First-principles data

Q: What does LDA give for In₂B₃N₂Sb₃ (Imm2)?
A: The unit-cell volume (Z = 2) is 343.6 Å³.

Task: estimate the r2SCAN result for BaAg₂Al (Cmcm).
Answer: unit-cell volume 417.9 Å³, number of atoms in the cell 16 and volume per atom 26.12 Å³

Q: What does HSE06 give for AgLa2Y (I-4m2)?
A: The unit-cell volume (8 atoms) is 246.2 Å³.

Q: What does r2SCAN+rVV10 give for PbCdTe₂ (Amm2)?
A: The unit-cell volume (Z = 2) is 257.3 Å³.

Q: What does PBEsol give for Al₇P₂Bi₃Sb₂ (R3m)?
A: The unit-cell volume (hexagonal axes) is 1159 Å³ and the number of formula units Z is 3.

Q: What does PET-OMat-S (machine-learned potential) give for YAuAgIn (F4̄3m)?
A: The unit-cell volume is 340.0 Å³, the number of atoms in the cell is 16 and the volume per atom is 21.25 Å³.

Task: estimate the LDA result for TiCuAl₂ (P4/mmm).
Answer: unit-cell volume (Z = 1) 55.20 Å³

Q: What does r2SCAN give for Pd₃Mg (I4/mmm)?
A: The unit-cell volume (Z = 2) is 121.9 Å³ and the volume per atom is 15.24 Å³.

Task: estimate the PET-OMat-S+D3(BJ) (machine-learned potential) result for GaSbSTe2 (R3m).
Answer: unit-cell volume (hexagonal axes) 392.3 Å³ and number of formula units Z 3

Q: What does r2SCAN give for MnNi₃ (I4/mmm)?
A: The unit-cell volume (16 atoms) is 179.2 Å³.

Q: What does rVV10 give for W (Im-3m)?
A: The unit-cell volume is 33.06 Å³ and the number of atoms in the cell is 2.

Q: What does SevenNet-l3i5 (machine-learned potential) give for Ag₆AsPO₈ (P23)?
A: The unit-cell volume is 236.1 Å³ and the number of formula units Z is 1.

Task: estimate the PET-MAD-S 1.6 (machine-learned potential) result for In₂GaAl₂N₅ (Cm).
Answer: unit-cell volume 249.3 Å³, number of formula units Z 2 and volume per atom 12.47 Å³

Task: estimate the LDA result for SrCa2As2 (P-3m1).
Answer: unit-cell volume (Z = 1) 143.3 Å³

Q: What does HISS give for RhBiSe (P213)?
A: The unit-cell volume is 248.0 Å³ and the number of formula units Z is 4.

Q: What does PBE give for body-centered cubic niobium?
A: The unit-cell volume is 36.15 Å³, the number of atoms in the cell is 2 and the volume per atom is 18.08 Å³.